{"formula": "Ta2MnRh", "sg": "P4/mmm, #123", "xc": "DFT-r2SCAN", "400–700 nm absorption cross section per volume of a sphere in water in the small-particle limit [μm²/μm³]": 10, "700–1350 nm absorption cross section per volume of a sphere in water in the small-particle limit [μm²/μm³]": 4.8}
{"formula": "SrIrGe2", "sg": "Cmcm", "xc": "DFT-r2SCAN", "400–700 nm absorption cross section per volume of a sphere in water in the small-particle limit [μm²/μm³]": 25, "700–1350 nm absorption cross section per volume of a sphere in water in the small-particle limit [μm²/μm³]": 7.1}
{"formula": "MoRh6Zn5", "sg": "Cmmm, #65", "xc": "DFT-r2SCAN", "400–700 nm absorption cross section per volume of a sphere in water in the small-particle limit [μm²/μm³]": 10, "700–1350 nm absorption cross section per volume of a sphere in water in the small-particle limit [μm²/μm³]": 3.8}
{"formula": "half-Heusler MgNiSb", "xc": "DFT-r2SCAN", "400–700 nm absorption cross section per volume of a sphere in water in the small-particle limit [μm²/μm³]": 14, "700–1350 nm absorption cross section per volume of a sphere in water in the small-particle limit [μm²/μm³]": 15}
{"formula": "ScAg2In4", "sg": "P4/mmm, #123", "xc": "DFT-r2SCAN", "400–700 nm absorption cross section per volume of a sphere in water in the small-particle limit [μm²/μm³]": 13, "700–1350 nm absorption cross section per volume of a sphere in water in the small-particle limit [μm²/μm³]": 4.1}
{"formula": "MgZr2Ta", "sg": "Pmmm, #47", "xc": "DFT-r2SCAN", "400–700 nm absorption cross section per volume of a sphere in water in the small-particle limit [μm²/μm³]": 15, "700–1350 nm absorption cross section per volume of a sphere in water in the small-particle limit [μm²/μm³]": 4.4}
{"formula": "NiAs-type nickel bismuthide", "sg": "P63/mmc, #194", "xc": "DFT-r2SCAN", "400–700 nm absorption cross section per volume of a sphere in water in the small-particle limit [μm²/μm³]": 15, "700–1350 nm absorption cross section per volume of a sphere in water in the small-particle limit [μm²/μm³]": 4.1}
{"formula": "Y2SnSe", "sg": "I41/amd, #141", "xc": "r2SCAN+rVV10", "400–700 nm absorption cross section per volume of a sphere in water in the small-particle limit [μm²/μm³]": 17, "700–1350 nm absorption cross section per volume of a sphere in water in the small-particle limit [μm²/μm³]": 6.7}